Simulation summary

Ca₁₂Cu₆Ga (Im3̄, no. 204); r2SCAN; Ca 3d partial density of states at the Fermi level per eV per Ca atom: 0.62; Cu 3d partial density of states at the Fermi level per eV per Cu atom: 0.051; Ga 4s partial density of states at the Fermi level per eV per Ga atom: 0.005; Ga 4p partial density of states at the Fermi level per eV per Ga atom: 1.23
Sr₂Ru₂CP₂ (C2/m, no. 12); r2SCAN; Sr 4d partial density of states at the Fermi level per eV per Sr atom: 0.47; Ru 4d partial density of states at the Fermi level per eV per Ru atom: 0.79; C 2p partial density of states at the Fermi level per eV per C atom: 0.28; P 3p partial density of states at the Fermi level per eV per P atom: 0.31
LaPt₂O₄ (I4₁/a, no. 88); r2SCAN; La 5d partial density of states at the Fermi level per eV per La atom: 0.061; La 4f partial density of states at the Fermi level per eV per La atom: 0.043; Pt 5d partial density of states at the Fermi level per eV per Pt atom: 0.97; O 2p partial density of states at the Fermi level per eV per O atom: 0.36
PdPt₂Zn₈ (Immm, no. 71); r2SCAN; Pd 4d partial density of states at the Fermi level per eV per Pd atom: 0.16; Pt 5d partial density of states at the Fermi level per eV per Pt atom: 0.16; Zn 3d partial density of states at the Fermi level per eV per Zn atom: 0.006
Co₇Ni₂ (P3̄1m, no. 162); r2SCAN; Co 3d partial density of states at the Fermi level per eV per Co atom: 0.78; Ni 3d partial density of states at the Fermi level per eV per Ni atom: 0.84
IrZnIn₄ (I4/mcm, no. 140); r2SCAN; Ir 5d partial density of states at the Fermi level per eV per Ir atom: 0.42; Zn 3d partial density of states at the Fermi level per eV per Zn atom: 0.014; In 5s partial density of states at the Fermi level per eV per In atom: 0.11; In 5p partial density of states at the Fermi level per eV per In atom: 0.33
Ba2Pd4CuSb3 (P-4m2); r2SCAN; Ba 5d partial density of states at the Fermi level per eV per Ba atom: 0.45; Pd 4d partial density of states at the Fermi level per eV per Pd atom: 0.34; Cu 3d partial density of states at the Fermi level per eV per Cu atom: 0.12; Sb 5s partial density of states at the Fermi level per eV per Sb atom: 0.034; Sb 5p partial density of states at the Fermi level per eV per Sb atom: 0.62
La₃Ni₆P₅ (Pmmn, no. 59); r2SCAN; La 5d partial density of states at the Fermi level per eV per La atom: 0.52; La 4f partial density of states at the Fermi level per eV per La atom: 0.093; Ni 3d partial density of states at the Fermi level per eV per Ni atom: 0.80; P 3p partial density of states at the Fermi level per eV per P atom: 0.42